{"compound": "CuTi₄Si₄", "space_group": "C2/m", "method": "r2SCAN", "ω_p [eV]": 2.89, "√⟨v_F²⟩ [×10⁵ m/s]": 3.23, "ρλ [×10⁻¹⁶ Ω m²]": 20.3, "minimum plasma frequency [eV]": 2.65, "maximum plasma frequency [eV]": 3.09, "ρ_0λ along the best axis [×10⁻¹⁶ Ω m²]": 17.8}
{"compound": "RhCa₄Ba₂", "space_group": "I4/mmm", "method": "r2SCAN", "ω_p [eV]": 1.86, "√⟨v_F²⟩ [×10⁵ m/s]": 3.61, "ρλ [×10⁻¹⁶ Ω m²]": 55.6, "minimum plasma frequency [eV]": 1.68, "maximum plasma frequency [eV]": 1.94, "ρ_0λ along the best axis [×10⁻¹⁶ Ω m²]": 52.0}
{"compound": "Cr₃Nb₂Si", "space_group": "P6₃/mmc", "method": "r2SCAN", "ω_p [eV]": 2.68, "√⟨v_F²⟩ [×10⁵ m/s]": 3.12, "ρλ [×10⁻¹⁶ Ω m²]": 22.3, "minimum plasma frequency [eV]": 2.63, "maximum plasma frequency [eV]": 2.79, "ρ_0λ along the best axis [×10⁻¹⁶ Ω m²]": 20.0}
{"compound": "V4W3Al", "space_group": "Pmmm", "method": "r2SCAN", "ω_p [eV]": 3.58, "√⟨v_F²⟩ [×10⁵ m/s]": 3.38, "ρλ [×10⁻¹⁶ Ω m²]": 14.1, "minimum plasma frequency [eV]": 2.76, "maximum plasma frequency [eV]": 4.48, "ρ_0λ along the best axis [×10⁻¹⁶ Ω m²]": 9.44}
{"compound": "LaPtSn", "space_group": "P-62m", "method": "r2SCAN", "ω_p [eV]": 2.09, "√⟨v_F²⟩ [×10⁵ m/s]": 3.90, "ρλ [×10⁻¹⁶ Ω m²]": 46.1, "minimum plasma frequency [eV]": 1.66, "maximum plasma frequency [eV]": 2.77, "ρ_0λ along the best axis [×10⁻¹⁶ Ω m²]": 26.5}
{"compound": "MoTa", "space_group": "P4/nmm", "method": "r2SCAN", "ω_p [eV]": 6.60, "√⟨v_F²⟩ [×10⁵ m/s]": 6.66, "ρλ [×10⁻¹⁶ Ω m²]": 8.28, "minimum plasma frequency [eV]": 5.23, "maximum plasma frequency [eV]": 7.19, "ρ_0λ along the best axis [×10⁻¹⁶ Ω m²]": 6.94}
{"compound": "ZrNiAu", "space_group": "I4mm", "method": "r2SCAN", "ω_p [eV]": 4.33, "√⟨v_F²⟩ [×10⁵ m/s]": 5.59, "ρλ [×10⁻¹⁶ Ω m²]": 15.0, "minimum plasma frequency [eV]": 3.88, "maximum plasma frequency [eV]": 4.54, "ρ_0λ along the best axis [×10⁻¹⁶ Ω m²]": 14.2}